When C3H6N6O5 (P21/c) (at 3 GPa) is calculated with optB88-vdW (remark: doubtful), the effective mass of electrons is 6.55 mₑ. When Tl2CaGeBr6 (R3) is calculated with r²SCAN+rVV10, the calculated Eg^dir is 3.42 eV and the calculated E_gap with SO coupling is 3.25 eV. When an atomically thin sheet of GeI₂ (germanium diiodide) (P3̄m1, no. 164) (4 layers) is calculated with DFT-LDA, the cleavage energy is 0.14 J/m². We ran HSE06 + spin-orbit coupling on electron carriers in AlInO₃ (P6₃/mmc, no. 194) and found that its highest power factor normalised by the relaxation time at 300 K is 2.2 ×10¹⁰ W/(m K² s), its highest power factor normalised by the relaxation time at 600 K is 6.2 ×10¹⁰ W/(m K² s) and its highest power factor normalised by the relaxation time at 900 K is 12 ×10¹⁰ W/(m K² s). When InNaOSe (Pmc2₁, no. 26) is calculated with r²SCAN, the hole effective mass along the a axis is 1.4 mₑ, the hole effective mass along c is 2.2 mₑ and the b-axis hole mass mh,b is 3.7 mₑ. We ran r²SCAN on Sc6RuPt5 (Cmmm) and found that its calculated E_gap with SO coupling is 0.00 eV. When Ba2AgZn3Sb4 (P-4m2) is calculated with r²SCAN+rVV10, the calculated E_gap with SO coupling is 0.00 eV. We ran r²SCAN on CuAlO(AsO4) (P21/c) (at 600 K) and found that its 50% quantile of the κL-weighted phonon frequency distribution for a 100 nm grain size is 63 cm⁻¹ and its 90% quantile of the κL-weighted phonon frequency distribution for a 100 nm grain size is 244 cm⁻¹. When neutral V_{Ti} (next to 8 Ti) in InTi₃ (Fm3̄m, no. 225) (32-atom cell, Ti-rich) is calculated with r²SCAN, the formation energy is 1.28 eV. We ran r²SCAN+rVV10 on an AlCdSbTe(100) slab (Pmn2₁, no. 31) (against: Si) and found that its surface ionization energy (IE) calculated with a semilocal XC functional is 5.23 eV and its E_vac − E_CBM (semilocal DFT) is 3.69 eV. We ran r²SCAN+rVV10 on HgAl2Cl8 (C2/c) and found that its n-type DOS effective mass is 1.2 mₑ, its NC (300 K) is 3.2e+19 cm^-3, its energy separation to the next conduction band is 0.29 eV, its effective mass of holes is 5.7 mₑ, its mh* (DOS) is 7.7 mₑ and its effective density of states in the valence band at 300 K is 5.4e+20 cm^-3. When KLiO₅Si₂ (P2₁, no. 4) (at 300 K) is calculated with r²SCAN, the median heat-carrier MFP is 3.5 nm, the median group speed of heat-conducting phonon modes is 2.5 km/s and the median relaxation time τ of the heat carriers is 1.6 ps. When a randomly mixed alloy of AgGaₓAl₁₋ₓO₂ (x = 0.1) (R3̄m, no. 166) is calculated with r²SCAN, the ΔHf is -2.10 eV atom⁻¹. When Cu₂TaW₃ (Cmmm, no. 65) is calculated with r²SCAN, the cell length a is 3.255 Å, the cell parameter along the b axis is 4.274 Å, the unit cell dimension c is 12.87 Å, the volumetric mass density is 15.94 g cm⁻³, the mean NN distance is 2.645 Å and the distance from copper to the closest atom in its first coordination shell is 2.625 Å. When NbCrN on c-BN(110) is calculated with r²SCAN, the interface energy per unit area is 2.80 J/m². When Ag₂CuO₄P (Cc, no. 9) is calculated with r²SCAN+rVV10, the volumetric mass density is 6.08 g cm⁻³, the decomposition energy (negative if stable) is 79 meV/atom and the cohesive energy (E_coh) is 4.44 eV atom⁻¹. We ran r²SCAN+U on SrCoP2O7 (P21/c) and found that its Pugh's ductility index (B/G) is 1.78, its longitudinal speed of sound is 5.74 km/s, its transverse elastic wave velocity vt is 3.25 km/s, its mean sound velocity vm is 3.61 km/s, its TD is 461 K and its minimum phonon thermal conductivity is 1.3 W/(m K). When C₂KLaO₆ (C2/c, no. 15) is calculated with r²SCAN shifted to the HSE06 gap, the refractive index at 589 nm at 25° to the c axis is 1.56, the refractive index at 589 nm in a direction 47° from the a axis is 1.69 and the b-axis refractive index at 589 nm is 1.70. We ran r²SCAN on Bi₂BrDyO₄ (P4/mmm, no. 123) and found that its root-mean-square displacement of Dy along one axis at 0 K is 0.032 Å, its root-mean-square displacement of Bi along one axis at 0 K is 0.030 Å, its root-mean-square displacement of O along one axis at 0 K is 0.056 Å and its root-mean-square displacement of Br along one axis at 0 K is 0.051 Å. When the (010) surface of In5P2As2Sb (Cm) (4.3 Å film) is calculated with r²SCAN, the γ_surf is 0.47 J/m². When CoFe₄ (I4/mmm, no. 139) is calculated with r²SCAN, the width of the hyperbolic region is 0.00 eV and the interband ε2 averaged over 800–2500 nm is 20. When V_{Se} in CaSeSrTe (R3m, no. 160) is calculated with r²SCAN+rVV10 with HSE06 band edges (remark: further charges may be stable), the zero-phonon line (ZPL) for electron capture at q = +2 is 1.59 eV, the relaxation energy for electron capture in charge state +2 is 0.44 eV, the average phonon energy ⟨ħω⟩ for electron trapping at a defect of charge +2 is 18 meV, the lower-bound estimate of the Huang–Rhys parameter S for electron trapping in charge state +2 is 24.8, the classical barrier for nonradiative electron capture in the +2 charge state is 0.76 eV and the peak emission energy Eem for electron capture at charge +2 (if radiative) is 1.15 eV. We ran optB86b-vdW on Al₂Te₅ (C2/m, no. 12) and found that its volumetric mass density is 5.12 g cm⁻³ and its decomposition energy (negative if stable) is -12 meV/atom. We ran r²SCAN+rVV10 on Ba₂P₂Se₆ (barium hexaselenohypodiphosphate) (R3̄, no. 148) and found that its number of electrons in occupied 5p states per Ba atom is 6.0, its band center ε_5p − E_VBM of occupied Ba states is -12.96 eV, its number of electrons in occupied 3p states per P atom is 3.1, its number of electrons in occupied 4p states per Se atom is 4.7 and its band center ε_4p − E_VBM of occupied Se states is -2.15 eV. When FeIrO₅Sr (P1̄, no. 2) is calculated with r²SCAN+U (remark: without LO-TO splitting), the highest optical phonon frequency at Γ is 750 cm⁻¹. We ran r²SCAN on InAl2N3 (Imm2) (+3.6% biaxial strain in the (001) plane) and found that its lowest zone-centre optic mode frequency (negative when imaginary) is 182.0 cm⁻¹, its mean phonon thermal conductivity κph at a temperature of 300 K is 67.43 W/(m K) and its direction-averaged lattice contribution to the thermal conductivity at 300 K with every element isotopically pure is 67.71 W/(m K). When Cu₂GeSeTe₂ (Imm2, no. 44) is calculated with r²SCAN+rVV10, the volume per atom is 24.6 A^3/atom. We ran r²SCAN+rVV10 on C₁₆H₁₃Cl₂FN₂OS (P1̄, no. 2) and found that its volume per atom is 10.7 A^3/atom. When LiH(100) deposited on Si(111), fit 2 is calculated with r²SCAN+rVV10, the shortest film–substrate distance is 1.56 Å. We ran GGA-PBEsol on MgNa₂Se₄Si (I4̄2m, no. 121) and found that its lowest zone-centre optic mode frequency (negative when imaginary) is 50.36 cm⁻¹, its average electronic part of the relative permittivity is 4.502 and its static refractive index n(0) averaged over directions is 2.122. When Ta4Co4Si7 (I4/mmm) is calculated with r²SCAN, the d(log moment)/d(log volume) is 14.9 and the modulus of hydrostatic compression is 235 GPa. We ran r²SCAN on RhGe2 (C2/m) and found that its volume per atom is 16.2 A^3/atom.